First-principles data

When a V_Zn center in SrZn₂Sb₂ [P3̄m1, no. 164] (in the growth that favours it most) is calculated with r²SCAN+rVV10 with HSE06 band edges, the formation energy with Fermi level in mid gap is 0.60 eV. We ran r²SCAN with HSE06 band edges on a C_N center in orthorhombic BeSiN₂ (site 4a at 0.08 0.62 0.37, in the growth that favours it most) and found that its formation energy with Fermi level in mid gap is 1.52 eV. When an As_Se center in SiSe₂ [P2₁/c, no. 14] (site 4e at 0.42 0.17 0.4, in the growth that favours it most) is calculated with r²SCAN+rVV10 with HSE06 band edges, the formation energy with Fermi level in mid gap is 1.05 eV. We ran r²SCAN with HSE06 band edges on a F_O center in CaGa₂O₄ [Pna2₁, no. 33] (site 4a at 0.09 0.13 0.52, in the growth that favours it most) and found that its formation energy with Fermi level in mid gap is 0.10 eV. When S vacancy in Cu2Ga2SeS3 [C2] (site 4c at 0.25 0.24 0.25, in the growth that favours it most) is calculated with r²SCAN with HSE06 band edges (remark: further charges may be stable), the formation energy with Fermi level in mid gap is 1.70 eV. When a Si_As center in B₆As [R3̄m, no. 166] (in the growth that favours it most) is calculated with r²SCAN with HSE06 band edges, the formation energy with Fermi level in mid gap is -0.41 eV. When a F_Se center in K₃NbSe₄ [Pnma, no. 62] (site 8d at 0.17 0.57 0.95, in the growth that favours it most) is calculated with r²SCAN+rVV10 with HSE06 band edges (remark: further charges may be stable), the formation energy with Fermi level in mid gap is 0.83 eV. We ran r²SCAN with HSE06 band edges on a V_Si center in wurtz-kesterite Ag₂ZnSiS₄ (in the growth that favours it most) (remark: further charges may be stable) and found that its formation energy with Fermi level in mid gap is 2.29 eV. When Gd on Na's site in NaLuS2 [R-3m] (in the growth that favours it most) is calculated with r²SCAN with HSE06 band edges (remark: further charges may be stable), the formation energy with Fermi level in mid gap is -1.90 eV. We ran r²SCAN with HSE06 band edges on Mg on Sc's site in NH4ScAs2O7 [P21/c] (in equilibrium with the phases into which the crystal would decompose) (remark: further charges may be stable; The perfect crystal gains by a distortion that a defect or a carrier set off in another calculation, so it is probably unstable at 0 K, and these numbers are for the undistorted form) and found that its formation energy with Fermi level in mid gap is 1.16 eV. We ran r²SCAN+rVV10 with HSE06 band edges on H vacancy in C6H2PO2F5 [P21] (site 2a at 0.47 0.0 0.89, in the growth that favours it most) and found that its formation energy with Fermi level in mid gap is 0.98 eV. When a Ca_In center in CaIn₂O₄ [Fd3̄m, no. 227] (in the growth that favours it most) is calculated with r²SCAN with HSE06 band edges (remark: further charges may be stable), the formation energy with Fermi level in mid gap is 1.10 eV. We ran r²SCAN with HSE06 band edges on a V_Zn center in Mg₂ZnS₃ [Cc, no. 9] (in the growth that favours it most) (remark: further charges may be stable) and found that its formation energy with Fermi level in mid gap is 1.92 eV. When a V_Ag center in Ag₂In₂TeSe₃ [C2, no. 5] (in the growth that favours it most) is calculated with r²SCAN+rVV10 with HSE06 band edges, the formation energy with Fermi level in mid gap is 0.41 eV. When a N_O center in Ba₃Y₂O₆ [I4/mmm, no. 139] (site 4e at 0 0 0.3, in the growth that favours it most) is calculated with r²SCAN with HSE06 band edges (remark: further charges may be stable), the formation energy with Fermi level in mid gap is 1.59 eV. When a Pm_Y center in rock-salt YN (in the growth that favours it most) is calculated with r²SCAN with HSE06 band edges, the formation energy with Fermi level in mid gap is 0.16 eV.